{"formula": "Cu3O2", "sg": "R-3m", "xc": "DFT-r2SCAN", "second-order elastic constant C11 [GPa]": 86.8, "second-order elastic constant C12 [GPa]": 66.9, "second-order elastic constant C13 [GPa]": 34.0, "second-order elastic constant C33 [GPa]": 74.6, "second-order elastic constant C44 [GPa]": 9.8, "second-order elastic constant C14 [GPa]": 0.4}
{"formula": "CoVO3", "sg": "P-1, No. 2", "xc": "r²SCAN+U", "second-order elastic constant C44 [GPa]": 66.9, "second-order elastic constant C55 [GPa]": 61.3, "second-order elastic constant C66 [GPa]": 98.0, "second-order elastic constant C14 [GPa]": -5.6, "second-order elastic constant C15 [GPa]": 15.0, "second-order elastic constant C16 [GPa]": 0.8}
{"formula": "IrTe2S6", "sg": "C2/m, No. 12", "xc": "r²SCAN+rVV10", "second-order elastic constant C46 [GPa]": -0.1}
{"formula": "BaTiN2", "sg": "P4/nmm, No. 129", "xc": "DFT-r2SCAN", "second-order elastic constant C11 [GPa]": 192, "second-order elastic constant C12 [GPa]": 139, "second-order elastic constant C13 [GPa]": 63.0, "second-order elastic constant C33 [GPa]": 133, "second-order elastic constant C44 [GPa]": 36.0, "second-order elastic constant C66 [GPa]": 128}
{"formula": "BaCu(PO4)F", "sg": "P212121, No. 19", "xc": "DFT-r2SCAN", "second-order elastic constant C44 [GPa]": 49.9, "second-order elastic constant C55 [GPa]": 44.0, "second-order elastic constant C66 [GPa]": 30.6}
{"formula": "Ca3AgIn12", "sg": "P4/mmm, No. 123", "xc": "DFT-r2SCAN", "second-order elastic constant C11 [GPa]": 66.5, "second-order elastic constant C12 [GPa]": 32.9, "second-order elastic constant C13 [GPa]": 31.3, "second-order elastic constant C33 [GPa]": 65.5, "second-order elastic constant C44 [GPa]": 17.2, "second-order elastic constant C66 [GPa]": 22.3}
{"formula": "Hf3O", "sg": "P6322, No. 182", "xc": "DFT-r2SCAN", "second-order elastic constant C11 [GPa]": 248, "second-order elastic constant C12 [GPa]": 125, "second-order elastic constant C13 [GPa]": 101, "second-order elastic constant C33 [GPa]": 288, "second-order elastic constant C44 [GPa]": 101}
{"formula": "La2YHfN4", "sg": "P2/m, No. 10", "xc": "DFT-r2SCAN", "second-order elastic constant C46 [GPa]": 5.2}
{"formula": "Ag2Ga5Al5", "sg": "C2/m, No. 12", "xc": "DFT-r2SCAN", "remark": "elastically unstable", "second-order elastic constant C44 [GPa]": -1.1, "second-order elastic constant C55 [GPa]": 24.9, "second-order elastic constant C66 [GPa]": -6.8, "second-order elastic constant C15 [GPa]": -19.3, "second-order elastic constant C25 [GPa]": -4.7, "second-order elastic constant C35 [GPa]": 2.1}
{"formula": "CuPdO2", "sg": "Pmna, No. 53", "xc": "DFT-r2SCAN", "second-order elastic constant C44 [GPa]": 92.2, "second-order elastic constant C55 [GPa]": 30.1, "second-order elastic constant C66 [GPa]": 28.5}
{"formula": "MgTi5Co6", "sg": "Immm", "xc": "DFT-r2SCAN", "second-order elastic constant C44 [GPa]": 93.2, "second-order elastic constant C55 [GPa]": 88.8, "second-order elastic constant C66 [GPa]": 94.4}
{"formula": "Ba3AsN", "sg": "Pm-3m, No. 221", "xc": "r²SCAN+rVV10", "second-order elastic constant C11 [GPa]": 97.3, "second-order elastic constant C12 [GPa]": 18.0, "second-order elastic constant C44 [GPa]": 24.8}
{"formula": "Ca2LaSnO", "sg": "P4/mmm", "xc": "DFT-r2SCAN", "second-order elastic constant C11 [GPa]": 106, "second-order elastic constant C12 [GPa]": 46.7, "second-order elastic constant C13 [GPa]": 37.6, "second-order elastic constant C33 [GPa]": 125, "second-order elastic constant C44 [GPa]": 37.3, "second-order elastic constant C66 [GPa]": 58.3}
{"formula": "SrP5", "sg": "P21/m, No. 11", "xc": "DFT-r2SCAN", "second-order elastic constant C46 [GPa]": -6.0}
{"formula": "Zr3RhPt2ZnAl2", "sg": "Amm2, No. 38", "xc": "DFT-r2SCAN", "second-order elastic constant C11 [GPa]": 179, "second-order elastic constant C12 [GPa]": 144, "second-order elastic constant C13 [GPa]": 145, "second-order elastic constant C22 [GPa]": 231, "second-order elastic constant C23 [GPa]": 121, "second-order elastic constant C33 [GPa]": 233}
{"formula": "KNH2", "sg": "P21/m", "xc": "r²SCAN+rVV10", "second-order elastic constant C46 [GPa]": 0.5}
{"formula": "Mg30NiCoO32", "sg": "P4/mmm", "xc": "r²SCAN+U", "second-order elastic constant C11 [GPa]": 312, "second-order elastic constant C12 [GPa]": 97.1, "second-order elastic constant C13 [GPa]": 97.2, "second-order elastic constant C33 [GPa]": 313, "second-order elastic constant C44 [GPa]": 151, "second-order elastic constant C66 [GPa]": 152}
{"formula": "C34H30N2NiO12", "sg": "P-1, No. 2", "xc": "r²SCAN+rVV10", "second-order elastic constant C11 [GPa]": 69.0, "second-order elastic constant C12 [GPa]": 33.8, "second-order elastic constant C13 [GPa]": 11.6, "second-order elastic constant C22 [GPa]": 39.7, "second-order elastic constant C23 [GPa]": 16.3, "second-order elastic constant C33 [GPa]": 30.2}
{"formula": "ErAgW2O8", "sg": "C2/m", "xc": "DFT-r2SCAN", "second-order elastic constant C11 [GPa]": 175, "second-order elastic constant C12 [GPa]": 80.7, "second-order elastic constant C13 [GPa]": 90.3, "second-order elastic constant C22 [GPa]": 187, "second-order elastic constant C23 [GPa]": 99.0, "second-order elastic constant C33 [GPa]": 204}
{"formula": "BaAg2SiSe2S2", "sg": "C2", "xc": "r²SCAN+rVV10", "second-order elastic constant C46 [GPa]": -4.8}
{"formula": "Ba8PdPtAu2", "sg": "P2/m, No. 10", "xc": "DFT-r2SCAN", "second-order elastic constant C11 [GPa]": 24.9, "second-order elastic constant C12 [GPa]": 12.8, "second-order elastic constant C13 [GPa]": 18.5, "second-order elastic constant C22 [GPa]": 32.6, "second-order elastic constant C23 [GPa]": 17.0, "second-order elastic constant C33 [GPa]": 25.4}
{"formula": "NbPd5Al", "sg": "P4/mmm, No. 123", "xc": "DFT-r2SCAN", "second-order elastic constant C11 [GPa]": 259, "second-order elastic constant C12 [GPa]": 141, "second-order elastic constant C13 [GPa]": 138, "second-order elastic constant C33 [GPa]": 247, "second-order elastic constant C44 [GPa]": 87.1, "second-order elastic constant C66 [GPa]": 86.3}
{"formula": "TlYP2S6", "sg": "P21, No. 4", "xc": "DFT-r2SCAN", "second-order elastic constant C44 [GPa]": 16.6, "second-order elastic constant C55 [GPa]": 8.2, "second-order elastic constant C66 [GPa]": 18.3, "second-order elastic constant C15 [GPa]": -0.3, "second-order elastic constant C25 [GPa]": 1.3, "second-order elastic constant C35 [GPa]": 6.3}
{"formula": "EuNiGe2", "sg": "Cmcm, No. 63", "xc": "DFT-r2SCAN", "second-order elastic constant C44 [GPa]": 62.1, "second-order elastic constant C55 [GPa]": 43.4, "second-order elastic constant C66 [GPa]": 53.8}
{"formula": "Ba2CuOsO6", "sg": "I4/mmm, No. 139", "xc": "DFT-r2SCAN", "second-order elastic constant C11 [GPa]": 244, "second-order elastic constant C12 [GPa]": 66.9, "second-order elastic constant C13 [GPa]": 96.8, "second-order elastic constant C33 [GPa]": 130, "second-order elastic constant C44 [GPa]": 63.5, "second-order elastic constant C66 [GPa]": 31.8}
{"formula": "LaY2Si4", "sg": "Immm, No. 71", "xc": "DFT-r2SCAN", "second-order elastic constant C11 [GPa]": 179, "second-order elastic constant C12 [GPa]": 73.0, "second-order elastic constant C13 [GPa]": 29.5, "second-order elastic constant C22 [GPa]": 148, "second-order elastic constant C23 [GPa]": 48.3, "second-order elastic constant C33 [GPa]": 204}
{"formula": "Y2RhPtSi4", "sg": "Amm2", "xc": "DFT-r2SCAN", "second-order elastic constant C44 [GPa]": 63.2, "second-order elastic constant C55 [GPa]": 59.0, "second-order elastic constant C66 [GPa]": 46.7}
{"formula": "Y2RhGeSi", "sg": "C2/m, No. 12", "xc": "DFT-r2SCAN", "second-order elastic constant C46 [GPa]": -2.1}
{"formula": "NbMn4Rh", "sg": "F-43m, No. 216", "xc": "DFT-r2SCAN", "second-order elastic constant C11 [GPa]": 208, "second-order elastic constant C12 [GPa]": 43.9, "second-order elastic constant C44 [GPa]": 84.2}
{"formula": "SrPbGeO4", "sg": "P212121, No. 19", "xc": "DFT-r2SCAN", "second-order elastic constant C11 [GPa]": 115, "second-order elastic constant C12 [GPa]": 28.9, "second-order elastic constant C13 [GPa]": 49.7, "second-order elastic constant C22 [GPa]": 106, "second-order elastic constant C23 [GPa]": 37.0, "second-order elastic constant C33 [GPa]": 136}
{"formula": "Sc8Ru2Ga", "sg": "Imm2, No. 44", "xc": "DFT-r2SCAN", "second-order elastic constant C11 [GPa]": 112, "second-order elastic constant C12 [GPa]": 62.9, "second-order elastic constant C13 [GPa]": 67.8, "second-order elastic constant C22 [GPa]": 129, "second-order elastic constant C23 [GPa]": 64.1, "second-order elastic constant C33 [GPa]": 130}
{"formula": "potassium neodymium tetraphosphate", "sg": "C2/c, No. 15", "xc": "DFT-r2SCAN", "second-order elastic constant C44 [GPa]": 27.6, "second-order elastic constant C55 [GPa]": 28.6, "second-order elastic constant C66 [GPa]": 23.8, "second-order elastic constant C15 [GPa]": -2.2, "second-order elastic constant C25 [GPa]": 3.6, "second-order elastic constant C35 [GPa]": -0.7}